First-principles data

With r2SCAN+rVV10 with HSE06 band edges, we obtain for a film of cubic InAs(110) on cubic InP(110) a VBO (InAs relative to InP) of 0.46 eV.

With r2SCAN+rVV10 with HSE06 band edges, we obtain for a film of orthorhombic TlF(001) on hexagonal MoTe2(0001) a VBO (TlF relative to MoTe2) of -1.21 eV and a CBO (TlF relative to MoTe2) of 1.07 eV.

With r2SCAN+rVV10 with HSE06 band edges, we obtain for a film of tetragonal Cu2HgSiTe4(110) on orthorhombic GeSe(100) a VBO (Cu2HgSiTe4 relative to GeSe) of 0.173 eV and a CBO (Cu2HgSiTe4 relative to GeSe) of -0.465 eV.

With r2SCAN+rVV10 with HSE06 band edges, we obtain for a film of tetragonal Na2HgO2(001) on hexagonal ZnO(10-10) a VBO (Na2HgO2 relative to ZnO) of 0.184 eV and a CBO (Na2HgO2 relative to ZnO) of 0.453 eV.

Calculations on a film of tetragonal Ba2ZrO4(001) on cubic HfO2(111) with r2SCAN+rVV10 with HSE06 band edges yield a VBO (Ba2ZrO4 relative to HfO2) of 0.359 eV and a CBO (Ba2ZrO4 relative to HfO2) of -0.463 eV.

Calculations on Pnma SrTa2O6(101) on Fm-3m LiI(111) with r2SCAN+rVV10 with HSE06 band edges yield a VBO (SrTa2O6 relative to LiI) of -2.39 eV and a CBO (SrTa2O6 relative to LiI) of -2.55 eV.

Calculations on a film of tetragonal ZnSnP2(110) on tetragonal CuInS2(110) with HSE06 hybrid DFT (remark: not checked against measurements) yield a VBO (ZnSnP2 relative to CuInS2) of 0.18 eV and a CBO (ZnSnP2 relative to CuInS2) of 0.71 eV.

Calculations on a film of cubic RbH(100) on hexagonal InGaO3(11-20) with r2SCAN+rVV10 with HSE06 band edges yield a VBO (RbH relative to InGaO3) of 0.97 eV and a CBO (RbH relative to InGaO3) of 1.58 eV.

Calculations on a film of orthorhombic RuGa2(001) on trigonal La2O2S(0001) with r2SCAN+rVV10 with HSE06 band edges yield a VBO (RuGa2 relative to La2O2S) of 2.81 eV and a CBO (RuGa2 relative to La2O2S) of -0.686 eV.

With r2SCAN+rVV10 with HSE06 band edges, we obtain for I-42d CuInS2(103) on I-42d CuAlSe2(103), fit 4 (remark: not checked against measurements) a VBO (CuInS2 relative to CuAlSe2) of 0.01 eV and a CBO (CuInS2 relative to CuAlSe2) of -1.11 eV.

With r2SCAN+rVV10 with HSE06 band edges, we obtain for F-43m InSb(110) on Pnma Sb2Se3(100) a VBO (InSb relative to Sb2Se3) of 0.74 eV and a CBO (InSb relative to Sb2Se3) of -0.51 eV.

Calculations on a film of defect chalcopyrite ZnIn2Te4(100) on cubic InP(110) with r2SCAN+rVV10 with HSE06 band edges yield a VBO (ZnIn2Te4 relative to InP) of 0.143 eV and a CBO (ZnIn2Te4 relative to InP) of 0.207 eV.

With r2SCAN+rVV10 with HSE06 band edges, we obtain for a film of monoclinic ScAl3N4(010) [wurtzite (11-20)] on tetragonal Ga2AsP(100) [zincblende (110)] a VBO (ScAl3N4 relative to Ga2AsP) of -1.77 eV and a CBO (ScAl3N4 relative to Ga2AsP) of 1.51 eV.

Calculations on a film of tetragonal CdSnAs2(110) on half-Heusler ZrCoBi(110) with r2SCAN+rVV10 with HSE06 band edges yield a VBO (CdSnAs2 relative to ZrCoBi) of -0.05 eV and a CBO (CdSnAs2 relative to ZrCoBi) of -1.16 eV.

With r2SCAN+rVV10 with HSE06 band edges, we obtain for a film of tetragonal CuInS2(110) on β-Li3Sb(110) a VBO (CuInS2 relative to Li3Sb) of -1.16 eV and a CBO (CuInS2 relative to Li3Sb) of -1.00 eV.

Calculations on a film of cubic LiCl(100) on orthorhombic GeSe(001), lattice match 2 with r2SCAN+rVV10 with HSE06 band edges yield a VBO (LiCl relative to GeSe) of -3.23 eV and a CBO (LiCl relative to GeSe) of 3.33 eV.